HSE06 + SOC gives CuAu-ordered GaAlAs2 (P-4m2) an intrinsic conductivity normalised by the relaxation time τ at 900 K of 0.00015 ×10¹⁸ per Ω m s.
r2SCAN + SOC gives FPrS (P4/nmm) an intrinsic σ/τ along the a axis at 900 K of 0.00038 ×10¹⁸ per Ω m s and an undoped electrical conductivity over relaxation time along the c axis at 900 K of 0.00012 ×10¹⁸ per Ω m s.
r2SCAN + SOC gives Cd2SnSiP4 (I-4) an intrinsic conductivity normalised by the relaxation time τ at 900 K of 0.00047 ×10¹⁸ per Ω m s.
HSE06 + SOC predicts that CdK₂Sb₂Sr (Pmc2₁) has an intrinsic σ/τ along the a axis at 600 K of 0.0032 ×10¹⁸ per Ω m s, an intrinsic σ/τ along the a axis at 900 K of 0.066 ×10¹⁸ per Ω m s, a σ_b/τ (undoped, 600 K) of 0.0013 ×10¹⁸ per Ω m s, a σ_b/τ (undoped, 900 K) of 0.024 ×10¹⁸ per Ω m s, an undoped electrical conductivity over relaxation time along the c axis at 600 K of 0.0024 ×10¹⁸ per Ω m s and an undoped electrical conductivity over relaxation time along the c axis at 900 K of 0.043 ×10¹⁸ per Ω m s.
HSE06 + SOC gives As₄Be₂GeSn (I4̄) an intrinsic conductivity normalised by the relaxation time τ at 600 K of 4e-05 ×10¹⁸ per Ω m s and an intrinsic conductivity normalised by the relaxation time τ at 900 K of 0.0043 ×10¹⁸ per Ω m s.
HSE06 + SOC gives Bi₄Mg₅Sr (P3̄m1) an intrinsic σ/τ along the a axis at 300 K of 1.2 ×10¹⁸ per Ω m s, an intrinsic σ/τ along the a axis at 600 K of 4.4 ×10¹⁸ per Ω m s, an intrinsic σ/τ along the a axis at 900 K of 8.9 ×10¹⁸ per Ω m s, an undoped electrical conductivity over relaxation time along the c axis at 300 K of 1.9 ×10¹⁸ per Ω m s, an undoped electrical conductivity over relaxation time along the c axis at 600 K of 4.1 ×10¹⁸ per Ω m s and an undoped electrical conductivity over relaxation time along the c axis at 900 K of 6.3 ×10¹⁸ per Ω m s.
HSE06 + SOC gives AsKZn (P6₃/mmc) an intrinsic σ/τ along the a axis at 600 K of 5.3e-05 ×10¹⁸ per Ω m s, an intrinsic σ/τ along the a axis at 900 K of 0.0043 ×10¹⁸ per Ω m s, an undoped electrical conductivity over relaxation time along the c axis at 600 K of 1.4e-05 ×10¹⁸ per Ω m s and an undoped electrical conductivity over relaxation time along the c axis at 900 K of 0.0012 ×10¹⁸ per Ω m s.
r2SCAN + SOC gives O₃PtSr (Cmcm) (remark: The undoped crystal's own electrons and holes change the coefficient by 10 μV/K or more up to 10¹⁸ per cm³ at 900 K, and the second set's often at heavier doping and lower temperature too. Those values hang on the gap, and on giving electrons and holes the same relaxation time. r2SCAN usually makes a gap too narrow. HSE06 gives these bands a gap of 2.86 eV) an intrinsic σ/τ along the a axis at 900 K of 0.0043 ×10¹⁸ per Ω m s, a σ_b/τ (undoped, 900 K) of 0.0027 ×10¹⁸ per Ω m s and an undoped electrical conductivity over relaxation time along the c axis at 900 K of 0.0052 ×10¹⁸ per Ω m s.
r2SCAN + SOC gives FeOCl-type BrNTi (remark: The undoped crystal's own electrons and holes change the coefficient by 10 μV/K or more up to 10¹⁸ per cm³ at 900 K, and the second set's often at heavier doping and lower temperature too. Those values hang on the gap, and on giving electrons and holes the same relaxation time. r2SCAN usually makes a gap too narrow. HSE06 gives these bands a gap of 1.61 eV) an intrinsic conductivity normalised by the relaxation time τ at 600 K of 0.0015 ×10¹⁸ per Ω m s and an intrinsic conductivity normalised by the relaxation time τ at 900 K of 0.040 ×10¹⁸ per Ω m s.
HSE06 + SOC gives Bi₂Se₃ (C2/m) an undoped electrical conductivity over relaxation time along the best-conducting direction at 300 K of 4.6e-05 ×10¹⁸ per Ω m s, an undoped electrical conductivity over relaxation time along the best-conducting direction at 600 K of 0.031 ×10¹⁸ per Ω m s, an undoped electrical conductivity over relaxation time along the best-conducting direction at 900 K of 0.36 ×10¹⁸ per Ω m s, a second-largest principal value of intrinsic σ/τ at 300 K of 4.3e-05 ×10¹⁸ per Ω m s, a second-largest principal value of intrinsic σ/τ at 600 K of 0.031 ×10¹⁸ per Ω m s and a second-largest principal value of intrinsic σ/τ at 900 K of 0.35 ×10¹⁸ per Ω m s.
HSE06 + SOC predicts that CdZnSe2 (R3m) has an intrinsic conductivity normalised by the relaxation time τ at 900 K of 0.00021 ×10¹⁸ per Ω m s.
r2SCAN + SOC predicts that anti-Ruddlesden-Popper Sr4P2O (I4/mmm) has an intrinsic σ/τ along the a axis at 900 K of 0.00074 ×10¹⁸ per Ω m s and an undoped electrical conductivity over relaxation time along the c axis at 900 K of 0.00024 ×10¹⁸ per Ω m s.
HSE06 + SOC predicts that AsMgPSi (I2₁2₁2₁) has an intrinsic σ/τ along the a axis at 900 K of 3.9e-05 ×10¹⁸ per Ω m s, a σ_b/τ (undoped, 900 K) of 3.9e-05 ×10¹⁸ per Ω m s and an undoped electrical conductivity over relaxation time along the c axis at 900 K of 4e-05 ×10¹⁸ per Ω m s.
HSE06 + SOC gives BaBiFSe₂ (P4/nmm) an intrinsic conductivity normalised by the relaxation time τ at 300 K of 0.00031 ×10¹⁸ per Ω m s, an intrinsic conductivity normalised by the relaxation time τ at 600 K of 0.11 ×10¹⁸ per Ω m s and an intrinsic conductivity normalised by the relaxation time τ at 900 K of 0.96 ×10¹⁸ per Ω m s.
r2SCAN + SOC gives Ag₂HgSe₃SnTe (Cm) (remark: The undoped crystal's own electrons and holes change the coefficient by 10 μV/K or more up to 10¹⁹ per cm³ at 300 K, up to 10²⁰ at 600 K and up to 10²⁰ at 900 K, and the second set's often at heavier doping and lower temperature too. Those values, of which some even have their sign reversed, hang on the gap, and on giving electrons and holes the same relaxation time. r2SCAN can close a real gap. HSE06 gives these bands a gap of 0.23 eV) an undoped electrical conductivity over relaxation time along the best-conducting direction at 300 K of 1.1 ×10¹⁸ per Ω m s, an undoped electrical conductivity over relaxation time along the best-conducting direction at 600 K of 2.9 ×10¹⁸ per Ω m s, an undoped electrical conductivity over relaxation time along the best-conducting direction at 900 K of 5.2 ×10¹⁸ per Ω m s, a second-largest principal value of intrinsic σ/τ at 300 K of 0.50 ×10¹⁸ per Ω m s, a second-largest principal value of intrinsic σ/τ at 600 K of 1.7 ×10¹⁸ per Ω m s and a second-largest principal value of intrinsic σ/τ at 900 K of 3.4 ×10¹⁸ per Ω m s.
HSE06 + SOC gives PbSe₃ (P2₁/m) a smallest principal value of intrinsic σ/τ at 300 K of 0.0013 ×10¹⁸ per Ω m s, a smallest principal value of intrinsic σ/τ at 600 K of 0.16 ×10¹⁸ per Ω m s and a smallest principal value of intrinsic σ/τ at 900 K of 0.92 ×10¹⁸ per Ω m s.
HSE06 + SOC gives CuSScSe₂Sr (Cmcm) an intrinsic σ/τ along the a axis at 900 K of 0.00042 ×10¹⁸ per Ω m s, a σ_b/τ (undoped, 900 K) of 0.00019 ×10¹⁸ per Ω m s and an undoped electrical conductivity over relaxation time along the c axis at 900 K of 0.00015 ×10¹⁸ per Ω m s.
r2SCAN + SOC predicts that BiSeTe (C2/m) (remark: The undoped crystal's own electrons and holes change the coefficient by 10 μV/K or more up to 10¹⁹ per cm³ at 300 K, up to 10²⁰ at 600 K and up to 10²⁰ at 900 K, and the second set's often at heavier doping and lower temperature too. Those values, of which some even have their sign reversed, hang on the gap, and on giving electrons and holes the same relaxation time. r2SCAN usually makes a gap too narrow. HSE06 gives these bands a gap of 0.04 eV) has an intrinsic conductivity normalised by the relaxation time τ at 300 K of 0.42 ×10¹⁸ per Ω m s, an intrinsic conductivity normalised by the relaxation time τ at 600 K of 2.9 ×10¹⁸ per Ω m s and an intrinsic conductivity normalised by the relaxation time τ at 900 K of 8.2 ×10¹⁸ per Ω m s.
HSE06 + SOC gives 3R-MoSe₂ an intrinsic σ/τ along the a axis at 900 K of 0.0024 ×10¹⁸ per Ω m s and an undoped electrical conductivity over relaxation time along the c axis at 900 K of 0.0019 ×10¹⁸ per Ω m s.
r2SCAN + SOC gives Ba₃F₂N₂Sr (Cm) (remark: The undoped crystal's own electrons and holes change the coefficient by 10 μV/K or more up to 10¹⁸ per cm³ at 900 K, and the second set's often at heavier doping and lower temperature too. Those values hang on the gap, and on giving electrons and holes the same relaxation time. r2SCAN usually makes a gap too narrow. HSE06 gives these bands a gap of 2.14 eV; The holes are so heavy that they may hop rather than move in bands, which the calculation assumes) an undoped electrical conductivity over relaxation time along the best-conducting direction at 900 K of 0.0047 ×10¹⁸ per Ω m s, a second-largest principal value of intrinsic σ/τ at 900 K of 0.0043 ×10¹⁸ per Ω m s and a smallest principal value of intrinsic σ/τ at 900 K of 0.0039 ×10¹⁸ per Ω m s.
r2SCAN + SOC predicts that BeHg₃Se₄ (I4̄2m) (remark: The undoped crystal's own electrons and holes change the coefficient by 10 μV/K or more up to 10¹⁹ per cm³ at 600 K and up to 10¹⁹ at 900 K, and the second set's often at heavier doping and lower temperature too. Those values, of which some even have their sign reversed, hang on the gap, and on giving electrons and holes the same relaxation time. r2SCAN usually makes a gap too narrow. HSE06 gives these bands a gap of 0.71 eV) has an intrinsic conductivity normalised by the relaxation time τ at 300 K of 0.0087 ×10¹⁸ per Ω m s, an intrinsic conductivity normalised by the relaxation time τ at 600 K of 0.26 ×10¹⁸ per Ω m s and an intrinsic conductivity normalised by the relaxation time τ at 900 K of 0.95 ×10¹⁸ per Ω m s.
r2SCAN + SOC predicts that As₄GeHg₂Si (I4̄) (remark: The undoped crystal's own electrons and holes change the coefficient by 10 μV/K or more up to 10¹⁹ per cm³ at 300 K, up to 10¹⁹ at 600 K and up to 10²⁰ at 900 K, and the second set's often at heavier doping and lower temperature too. Those values, of which some even have their sign reversed, hang on the gap, and on giving electrons and holes the same relaxation time. r2SCAN usually makes a gap too narrow) has an intrinsic σ/τ along the a axis at 300 K of 0.37 ×10¹⁸ per Ω m s, an intrinsic σ/τ along the a axis at 600 K of 1.3 ×10¹⁸ per Ω m s, an intrinsic σ/τ along the a axis at 900 K of 2.5 ×10¹⁸ per Ω m s, an undoped electrical conductivity over relaxation time along the c axis at 300 K of 0.83 ×10¹⁸ per Ω m s, an undoped electrical conductivity over relaxation time along the c axis at 600 K of 2.0 ×10¹⁸ per Ω m s and an undoped electrical conductivity over relaxation time along the c axis at 900 K of 3.4 ×10¹⁸ per Ω m s.
r2SCAN + SOC gives skutterudite IrP₃ (Im3̄) (remark: The undoped crystal's own electrons and holes change the coefficient by 10 μV/K or more up to 10¹⁸ per cm³ at 600 K and up to 10¹⁹ at 900 K, and the second set's often at heavier doping and lower temperature too. Those values hang on the gap, and on giving electrons and holes the same relaxation time. r2SCAN usually makes a gap too narrow. HSE06 gives these bands a gap of 0.78 eV) an intrinsic conductivity normalised by the relaxation time τ at 300 K of 0.0029 ×10¹⁸ per Ω m s, an intrinsic conductivity normalised by the relaxation time τ at 600 K of 0.25 ×10¹⁸ per Ω m s and an intrinsic conductivity normalised by the relaxation time τ at 900 K of 1.2 ×10¹⁸ per Ω m s.
r2SCAN + SOC predicts that high-temperature Ge₃Ru₂ (remark: The undoped crystal's own electrons and holes change the coefficient by 10 μV/K or more up to 10¹⁸ per cm³ at 600 K and up to 10¹⁹ at 900 K, and the second set's often at heavier doping and lower temperature too. Those values hang on the gap, and on giving electrons and holes the same relaxation time. HSE06 gives these bands a gap of 0.78 eV) has an intrinsic σ/τ along the a axis at 300 K of 0.00029 ×10¹⁸ per Ω m s, an intrinsic σ/τ along the a axis at 600 K of 0.069 ×10¹⁸ per Ω m s, an intrinsic σ/τ along the a axis at 900 K of 0.52 ×10¹⁸ per Ω m s, an undoped electrical conductivity over relaxation time along the c axis at 300 K of 0.00069 ×10¹⁸ per Ω m s, an undoped electrical conductivity over relaxation time along the c axis at 600 K of 0.16 ×10¹⁸ per Ω m s and an undoped electrical conductivity over relaxation time along the c axis at 900 K of 1.2 ×10¹⁸ per Ω m s.
HSE06 + SOC gives Au₂BaTe₂ (I4₁/amd) an intrinsic σ/τ along the a axis at 900 K of 0.00020 ×10¹⁸ per Ω m s and an undoped electrical conductivity over relaxation time along the c axis at 900 K of 0.00025 ×10¹⁸ per Ω m s.
r2SCAN + SOC gives wurtz-stannite CdCu₂S₄Si an intrinsic conductivity normalised by the relaxation time τ at 900 K of 0.00098 ×10¹⁸ per Ω m s.
r2SCAN + SOC predicts that K2S3 (Cmc21) has an intrinsic σ/τ along the a axis at 900 K of 0.0016 ×10¹⁸ per Ω m s, a σ_b/τ (undoped, 900 K) of 9.9e-05 ×10¹⁸ per Ω m s and an undoped electrical conductivity over relaxation time along the c axis at 900 K of 0.00078 ×10¹⁸ per Ω m s.
HSE06 + SOC predicts that Ca₈Sb₆Sr (R3̄) has an intrinsic σ/τ along the a axis at 900 K of 0.00059 ×10¹⁸ per Ω m s and an undoped electrical conductivity over relaxation time along the c axis at 900 K of 0.0014 ×10¹⁸ per Ω m s.
HSE06 + SOC gives Bi₂HfMgPd₂ (I4̄2d) an intrinsic conductivity normalised by the relaxation time τ at 300 K of 1.8 ×10¹⁸ per Ω m s, an intrinsic conductivity normalised by the relaxation time τ at 600 K of 3.9 ×10¹⁸ per Ω m s and an intrinsic conductivity normalised by the relaxation time τ at 900 K of 6.9 ×10¹⁸ per Ω m s.
HSE06 + SOC predicts that Cl₇Nb₃Te (P3̄m1) (remark: The electrons are so heavy that they may hop rather than move in bands, which the calculation assumes) has an intrinsic σ/τ along the a axis at 900 K of 0.00059 ×10¹⁸ per Ω m s and an undoped electrical conductivity over relaxation time along the c axis at 900 K of 0.00019 ×10¹⁸ per Ω m s.
r2SCAN + SOC predicts that antifluorite Cl₆K₂Pt has an intrinsic conductivity normalised by the relaxation time τ at 900 K of 0.00019 ×10¹⁸ per Ω m s.
r2SCAN + SOC predicts that Cd₂Hg₂MgTe₅ (I4̄m2) (remark: The undoped crystal's own electrons and holes change the coefficient by 10 μV/K or more up to 10¹⁸ per cm³ at 600 K and up to 10¹⁹ at 900 K, and the second set's often at heavier doping and lower temperature too. Those values, of which some even have their sign reversed, hang on the gap, and on giving electrons and holes the same relaxation time. r2SCAN usually makes a gap too narrow. HSE06 gives these bands a gap of 0.77 eV) has an intrinsic σ/τ along the a axis at 300 K of 0.00014 ×10¹⁸ per Ω m s, an intrinsic σ/τ along the a axis at 600 K of 0.036 ×10¹⁸ per Ω m s, an intrinsic σ/τ along the a axis at 900 K of 0.27 ×10¹⁸ per Ω m s, an undoped electrical conductivity over relaxation time along the c axis at 300 K of 0.00012 ×10¹⁸ per Ω m s, an undoped electrical conductivity over relaxation time along the c axis at 600 K of 0.028 ×10¹⁸ per Ω m s and an undoped electrical conductivity over relaxation time along the c axis at 900 K of 0.21 ×10¹⁸ per Ω m s.